Crystal	Space group	System	Method	Result
C₄H₇BrINTe₂	Cc	under 9 GPa pressure	r²SCAN+D4	harmonic average of the effective mass of holes over crystal directions 1.375 m₀
Nb₃Zn	Pm3̄m	-	DFT (PBEsol)	lowest optical phonon frequency at Γ (imaginary shown as negative) 182.9 1/cm
GePt₅	C2/m	-	DFT (r2SCAN)	modulus of rigidity (G) 27.0 GPa; E 78.0 GPa; Poisson ratio 0.44; calculated density 18.9 g/cc; bulk modulus (K) 220 GPa; elastic anisotropy index Aᵁ 13
Ca₂O₅PdSr	Immm	-	r²SCAN shifted to the HSE06 gap	index of refraction for a-polarized light (589 nm) 2.73; RI at 589 nm (along b) 2.22; refractive index at 589 nm for light polarized along c 2.48
hcp thulium	-	-	DFT (r2SCAN)	number of electrons per f.u. not assigned to any atom 0.04
alpha-copper(II) orthovanadate	P1̄	-	hybrid DFT (HSE06)	ε_inf 4.37; index of refraction (n) 2.09; birefringence Δn 0.257; normal-incidence reflectivity from ε∞ 0.124; electronic polarizability αe 19.6 Å³ per formula unit
Ba₃Bi₂Na₃P(101̄0) surface	P6̄2m	t_film = 14.5 Å	DFT (r2SCAN)	calculated band-gap energy 0.6 eV
SrThTa2O8	C2	-	DFT (r2SCAN)	net spin moment 0.0 μ_B/atom
Bi2PN	P-62m	-	r²SCAN+rVV10	volume per atom 25 Å3/atom
Hf₂S₂Se₄V	P3m1	at the lattice parameters of Hf₂ZrS₂Se₄	PBEsol+DMFT	max. long-lived d moment (PM state) 1.267 Bohr magnetons; max. instantaneous d moment 2.046 Bohr magnetons; effective mass enhancement 2.251
Al₅FeTc₄(105) surface	Pmmm	-	DFT (r2SCAN)	work function Φ 4.4 eV
LaMg₁₂	I4/mmm	-	DFT (r2SCAN)	Drude plasma frequency 4.12 eV; rms electron group velocity at EF 6.77 ×10⁵ m/s; resistivity–mean free path product (ρλ) 21.3 ×10⁻¹⁶ Ω m²; smallest principal plasma frequency 3.37 eV; maximum plasma frequency 5.32 eV; resistivity × MFP along the best axis 13.8 ×10⁻¹⁶ Ω m²